Simulation summary

Cr1 Na2 O6 Tc1 in #14 / r2SCAN+U / magnetic moment: 0.00 μB per formula unit